{"formula": "Laves phase Mg2Cu3Si", "xc": "DFT (r2SCAN)", "atomic volume [Å³/atom]": 14.0}